Q: What does r²SCAN give for Ba<sub>2</sub>MgAg<sub>3</sub>Al<sub>4</sub> (No. 115)?
A: The principal EFG component V<sub>zz</sub> at the Ba site is 3.86 ×10²¹ V/m², the Ba quadrupolar asymmetry parameter η<sub>Q</sub> is 0.17, the unsigned quadrupole coupling constant (QCC) of Ba is 22.0 MHz, the highest Ba NQR frequency is 11.1 MHz, the principal EFG component V<sub>zz</sub> at the Mg site is -0.55 ×10²¹ V/m² and the Mg quadrupolar asymmetry parameter η<sub>Q</sub> is 0.00.

Task: estimate the PBEsol result for PdAgTl<sub>2</sub>Cl<sub>6</sub> (No. 225).
Answer: density of states N(E) averaged over approximately E<sub>F</sub> ± 0.4 eV 0.234 states/eV per atom

Task: estimate the r²SCAN+rVV10 with dielectric-dependent hybrid r²SCAN band edges result for SnS(100) [Pnma] grown on SnO<sub>2</sub>(110) [P4<sub>2</sub>/mnm] (remark: this method missed its lab check).
Answer: barrier height for holes going from SnS to SnO<sub>2</sub> 3.30 eV and barrier height for electrons going from SnO<sub>2</sub> to SnS 0.61 eV

Q: What does HSE06 give for interstitial H in Pb6B10O21 (P-1)?
A: The (+1/−1) charge transition level above the VBM is 2.96 eV and the (+1/−1) charge transition level below the CBM is 1.40 eV.

Q: What does r²SCAN + SOC give for conduction-band electrons in NdZnAsO (No. 129)?
A: The maximum power factor divided by relaxation time at 300 K with a Seebeck coefficient magnitude of at least 100 μV/K is 2.8 ×10¹⁰ W/(m K² s) and the maximum power factor divided by relaxation time at 600 K with a Seebeck coefficient magnitude of at least 100 μV/K is 14 ×10¹⁰ W/(m K² s).

Q: What does PET-OMat-S+D3(BJ) (machine-learned potential) give for BiZnPTe (No. 166) (+0.5% biaxial strain in the (0001) plane)?
A: The strain energy is 0.336 meV per atom and the mean biaxial stress (tension positive) is 0.449 GPa.

Q: What does HSE06 + SOC give for an In<sub>0.9375</sub>Ga<sub>0.0625</sub>As<sub>0.3125</sub>Sb<sub>0.6875</sub>/In<sub>0.6875</sub>Ga<sub>0.3125</sub>As<sub>0.25</sub>Sb<sub>0.75</sub> heterostructure, strained to In<sub>0.375</sub>Al<sub>0.625</sub>Sb (110) (remark: a layer has next to no gap)?
A: The barrier height for holes going from In<sub>0.9375</sub>Ga<sub>0.0625</sub>As<sub>0.3125</sub>Sb<sub>0.6875</sub> to In<sub>0.6875</sub>Ga<sub>0.3125</sub>As<sub>0.25</sub>Sb<sub>0.75</sub> is 0.010 eV.

Q: What does PBEsol give for BeZnSnPbBi<sub>4</sub> (No. 82)?
A: The heat of formation is 0.20 eV/atom.

Q: What does r²SCAN with HSE06 band edges give for Vac<sub>Be</sub> in Cd<sub>3</sub>BeS<sub>4</sub> (No. 215) (remark: further charges may be stable)?
A: The (+4/+2) charge transition level above the VBM is 0.14 eV, the (+4/+2) charge transition level below the CBM is 2.62 eV, the (−1/−2) charge transition level above the VBM is 1.25 eV and the (−1/−2) charge transition level below the CBM is 1.51 eV.

Task: estimate the r²SCAN result for Zr2PtBe2 (P4/mbm).
Answer: ⟨ε<sub>2</sub>^inter⟩ (800–2500 nm) 31

Task: estimate the r²SCAN result for VCoRuZn (No. 216).
Answer: V 3d projected DOS at the Fermi level (states/eV per V atom) 0.20, Co 3d projected DOS at the Fermi level (states/eV per Co atom) 0.24, Ru 4d projected DOS at the Fermi level (states/eV per Ru atom) 0.14 and Zn 3d projected DOS at the Fermi level (states/eV per Zn atom) 0.006

Task: estimate the PBEsol+DMFT result for B11 TiAu (P4/nmm).
Answer: largest local d moment surviving at long times in the paramagnet 0.089 Bohr magnetons, largest instantaneous d-shell moment m<sub>inst</sub> 1.658 Bohr magnetons and quasiparticle mass enhancement 1.154

Task: estimate the r²SCAN+rVV10 with HSE06 band edges result for N<sub>Se</sub> in epsilon-GaSe (site 2i at 2/3 1/3 0.15).
Answer: zero-phonon line energy E<sub>ZPL</sub> for capture of an electron by the defect with charge 0 1.66 eV, relaxation energy for electron capture in charge state 0 0.17 eV, average phonon energy ⟨ħω⟩ for electron trapping at a defect of charge 0 29 meV, Huang–Rhys factor S (lower bound, electron capture, q = 0) 5.9, classical electron capture barrier ΔE<sub>b</sub> (initial charge 0) 3.24 eV and E<sub>em</sub> (radiative e⁻ capture, initial charge 0) 1.49 eV

Task: estimate the r²SCAN result for L12 MnPt<sub>3</sub>.
Answer: average Mn vibrational frequency ω<sub>av</sub> 194 1/cm and average Pt vibrational frequency ω<sub>av</sub> 122 1/cm

Task: estimate the r²SCAN result for Ba<sub>5</sub>Au<sub>4</sub>Zn (No. 123).
Answer: visible transmittance T<sub>vis</sub> at a film thickness of 10 nm 52 %, hyperbolic window width 0.00 eV and ⟨ε<sub>2</sub>^inter⟩ (800–2500 nm) 9.3

Q: What does r²SCAN with HSE06 band edges give for Ru on amorphous Al2O3 (remark: a learned potential made the glass; doubtful)?
A: The barrier height Φ<sub>Bp</sub> is 3.82 eV.